DFT results

Bi$_2$NiTiO$_6$ (space group R3), (11$\bar{2}$0) face, terminated by O over half a layer of O and O and, on the other side, terminated by half a layer of O over O | r²SCAN+U | avg. surface energy γ$_s$ 0.89 J/m² | onset of empty surface states below the bulk CB edge 0.55 eV | mean tensile surface stress averaged over in-plane directions 0.3 N/m